Task: estimate the r²SCAN with HSE06 band edges result for interstitial Zn in Zn4B6O13 (I-43m) (remark: further charges may be stable).
Answer: emission width at 300 K (hole capture at charge +1) 0.69 eV

Q: What does r²SCAN with HSE06 band edges give for Si on Al's site in Al4TiO8 (C2/m) (site 4i at 0.46 0 0.29) (remark: further charges may be stable; Its formation energy is below zero at every Fermi level, so either the crystal takes up this defect in bulk, or a competing phase that would limit it isn't listed)?
A: The emission width at 300 K (hole capture at charge 0) is 0.66 eV.

Task: estimate the r²SCAN with HSE06 band edges result for As on S's site in Na3AsS3 (P213).
Answer: emission width at 300 K (electron capture at charge 0) 0.44 eV

Task: estimate the r²SCAN+rVV10 with HSE06 band edges result for F vacancy in Sn(PF6)F (P1) (site 1a at 0.54 0.92 0.87) (remark: further charges may be stable).
Answer: emission width at 300 K (hole capture at charge -1) 0.74 eV

Task: estimate the r²SCAN with HSE06 band edges result for Mg_{Sc} in KSc2F7 (Cmmm) (remark: further charges may be stable).
Answer: emission width at 300 K (electron capture at charge 0) 1.04 eV

Task: estimate the r²SCAN+rVV10 with HSE06 band edges result for V_{S} in Ga2TeS2 (I41md).
Answer: emission width at 300 K (hole capture at charge -1) 0.44 eV

Q: What does r²SCAN+rVV10 with HSE06 band edges give for V_{Ga} in Ga2TeSe2 (I41md)?
A: The emission width at 300 K (hole capture at charge -2) is 0.50 eV.

Q: What does r²SCAN+rVV10 with HSE06 band edges give for N on Sb's site in KSb (P21/c) (site 4e at 0.32 0.6 0.29)?
A: The emission width at 300 K (electron capture at charge +1) is 0.33 eV.

Task: estimate the r²SCAN with HSE06 band edges result for F_{S} in antifluorite sodium sulfide.
Answer: emission width at 300 K (hole capture at charge 0) 0.49 eV

Q: What does r²SCAN with HSE06 band edges give for V_{S} in CuMg2GaS4 (I-42m)?
A: The emission width at 300 K (electron capture at charge +2) is 0.61 eV.

Q: What does r²SCAN with HSE06 band edges give for C_{O} in Sr3W2O9 (C2/c) (frac. coords [0.24, 0.43, 0.26], Wyckoff symbol 8f)?
A: The emission width at 300 K (hole capture at charge +1) is 0.74 eV.

Q: What does r²SCAN+rVV10 with HSE06 band edges give for O_{P} in wurtzite indium phosphide (P63mc)?
A: The emission width at 300 K (hole capture at charge 0) is 0.21 eV.

Q: What does r²SCAN with HSE06 band edges give for F on S's site in Mg2Zn3SeS4 (I-4m2) (site 4f at 0 0.5 0.64)?
A: The emission width at 300 K (hole capture at charge -1) is 0.57 eV.

Q: What does r²SCAN with HSE06 band edges give for N on O's site in ScTiSbO6 (P-31c) (remark: further charges may be stable)?
A: The emission width at 300 K (hole capture at charge -1) is 0.67 eV.

Q: What does HSE06 give for V_{N} in wurtzite-derived zinc silicon nitride (on the 4a site, fractional coordinates 0.11, 0.15, 0.41) (remark: further charges may be stable)?
A: The emission width at 300 K (hole capture at charge 0) is 0.59 eV.

Q: What does r²SCAN with HSE06 band edges give for a substitutional vanadium impurity at the Ti site in monoclinic bismuth titanate (on the 2a site, fractional coordinates 0.58, 0.25, 0.36)?
A: The emission width at 300 K (hole capture at charge 0) is 0.60 eV.

Q: What does r²SCAN+rVV10 with HSE06 band edges give for Al_{Te} in tellurium dioxide (C2/c) (remark: further charges may be stable)?
A: The emission width at 300 K (electron capture at charge 0) is 0.77 eV.

Task: estimate the r²SCAN with HSE06 band edges result for Cr on Hf's site in HfTiO4 (P2/c) (remark: further charges may be stable).
Answer: emission width at 300 K (electron capture at charge 0) 0.69 eV

Q: What does r²SCAN with HSE06 band edges give for Li_{Sr} in Sr3CaHf4O12 (Pm) (on the 1a site, fractional coordinates 0.48, 0, 0.51)?
A: The emission width at 300 K (electron capture at charge 0) is 0.64 eV.

Q: What does r²SCAN with HSE06 band edges give for N_{O} in orthorhombic barium indate (Wyck. 4b, frac. coords. 0.25 0.63 0.37)?
A: The emission width at 300 K (hole capture at charge -1) is 0.50 eV.

Q: What does r²SCAN with HSE06 band edges give for Ru_{i} in cubic scandium oxide (Ia-3) (remark: further charges may be stable)?
A: The emission width at 300 K (hole capture at charge +1) is 0.76 eV.

Task: estimate the r²SCAN with HSE06 band edges result for Li on Ca's site in CaAl4S7 (Pmn21).
Answer: emission width at 300 K (electron capture at charge 0) 0.46 eV

Task: estimate the r²SCAN+rVV10 with HSE06 band edges result for Co on Mg's site in Mg2Cd2Te3Se (C2).
Answer: emission width at 300 K (hole capture at charge -1) 0.24 eV

Q: What does r²SCAN with HSE06 band edges give for V_{F} in monoclinic sodium hexafluoroscandate (reduced coordinates (0.15, 0.18, 0.45), position 4e)?
A: The emission width at 300 K (hole capture at charge 0) is 0.87 eV.